Calculated properties

LaPd2SnBi (space group P4/nmm, #129); r2SCAN meta-GGA; imaginary part of the interband dielectric function at 3 eV 11; imaginary part of the interband dielectric function at 5 eV 7.8
YPd4Au3O12 (space group Im-3); r2SCAN meta-GGA; imaginary part of the interband dielectric function at 0.5 eV 20; imaginary part of the interband dielectric function at 0.75 eV 11; imaginary part of the interband dielectric function at 1 eV 6.2; imaginary part of the interband dielectric function at 1.25 eV 3.6; imaginary part of the interband dielectric function at 1.5 eV 5.7; imaginary part of the interband dielectric function at 2 eV 7.7
Sr2AgGa4Ge3 (space group P-4m2, #115); r2SCAN meta-GGA; imaginary part of the interband dielectric function at 0.5 eV 96; imaginary part of the interband dielectric function at 0.75 eV 32; imaginary part of the interband dielectric function at 1 eV 24; imaginary part of the interband dielectric function at 1.25 eV 26; imaginary part of the interband dielectric function at 1.5 eV 23; imaginary part of the interband dielectric function at 2 eV 24
VMnGa2 (space group P4/mmm, #123); r2SCAN meta-GGA; imaginary part of the interband dielectric function at 0.5 eV 54; imaginary part of the interband dielectric function at 0.75 eV 44; imaginary part of the interband dielectric function at 1 eV 40; imaginary part of the interband dielectric function at 1.25 eV 36; imaginary part of the interband dielectric function at 1.5 eV 28; imaginary part of the interband dielectric function at 2 eV 20
Mg3Ga2Al (space group Ibam); r2SCAN meta-GGA; imaginary part of the interband dielectric function at 0.5 eV 49; imaginary part of the interband dielectric function at 0.75 eV 37; imaginary part of the interband dielectric function at 1 eV 25; imaginary part of the interband dielectric function at 1.25 eV 24; imaginary part of the interband dielectric function at 1.5 eV 31; imaginary part of the interband dielectric function at 2 eV 56
Ca2Ir3InGa4 (space group P-4m2, #115); r2SCAN meta-GGA; imaginary part of the interband dielectric function at 3 eV 10; imaginary part of the interband dielectric function at 5 eV 5.3
Ca2YMg6 (space group P6/mmm); r2SCAN meta-GGA; imaginary part of the interband dielectric function at 0.5 eV 102; imaginary part of the interband dielectric function at 0.75 eV 47; imaginary part of the interband dielectric function at 1 eV 25; imaginary part of the interband dielectric function at 1.25 eV 15; imaginary part of the interband dielectric function at 1.5 eV 9.9; imaginary part of the interband dielectric function at 2 eV 9.2
Hg2PaCl5 (space group I4/mmm, #139); r²SCAN+rVV10; imaginary part of the interband dielectric function at 0.5 eV 1.7; imaginary part of the interband dielectric function at 0.75 eV 0.25; imaginary part of the interband dielectric function at 1 eV 0.08; imaginary part of the interband dielectric function at 1.25 eV 0.05; imaginary part of the interband dielectric function at 1.5 eV 0.09; imaginary part of the interband dielectric function at 2 eV 0.08
KPdSb2 (space group R3m, #160); r²SCAN+rVV10; imaginary part of the interband dielectric function at 0.5 eV 16; imaginary part of the interband dielectric function at 0.75 eV 11; imaginary part of the interband dielectric function at 1 eV 8.8; imaginary part of the interband dielectric function at 1.25 eV 13; imaginary part of the interband dielectric function at 1.5 eV 15; imaginary part of the interband dielectric function at 2 eV 15
LaNiAs2 (space group P4/nmm); r2SCAN meta-GGA; imaginary part of the interband dielectric function at 0.5 eV 96; imaginary part of the interband dielectric function at 0.75 eV 50; imaginary part of the interband dielectric function at 1 eV 21; imaginary part of the interband dielectric function at 1.25 eV 9.9; imaginary part of the interband dielectric function at 1.5 eV 9.0; imaginary part of the interband dielectric function at 2 eV 12
Nb2PtSe2S4 (space group C2/m, #12); r²SCAN+rVV10; imaginary part of the interband dielectric function at 0.5 eV 8.2; imaginary part of the interband dielectric function at 0.75 eV 6.2; imaginary part of the interband dielectric function at 1 eV 3.8; imaginary part of the interband dielectric function at 1.25 eV 3.2; imaginary part of the interband dielectric function at 1.5 eV 4.8; imaginary part of the interband dielectric function at 2 eV 7.0
Y2PtAgAl4 (space group Amm2); r2SCAN meta-GGA; imaginary part of the interband dielectric function at 0.5 eV 24; imaginary part of the interband dielectric function at 0.75 eV 21; imaginary part of the interband dielectric function at 1 eV 27; imaginary part of the interband dielectric function at 1.25 eV 32; imaginary part of the interband dielectric function at 1.5 eV 28; imaginary part of the interband dielectric function at 2 eV 23